{"formula": "S3 Sc1 Y1", "sg": "Pnma", "xc": "r2SCAN meta-GGA", "unit-cell volume [Å³]": 426.0, "number of formula units Z": 4}
{"formula": "cubic perovskite BiAlO3", "sg": "Pm-3m", "xc": "DFT (PBEsol)", "volume of the unit cell (5 atoms) [Å³]": 52.90}
{"formula": "H1 La1 Li1 Si1", "sg": "P4/nmm", "xc": "r2SCAN meta-GGA", "volume of the unit cell [Å³]": 140.8, "number of formula units Z": 2}
{"formula": "Ge2 Ni1 Pt1", "sg": "Pmc21", "xc": "PET-OMat-S (machine-learned potential)", "unit cell volume [Å³]": 121.9, "number of atoms in the cell": 8, "volume per atom [Å³]": 15.24}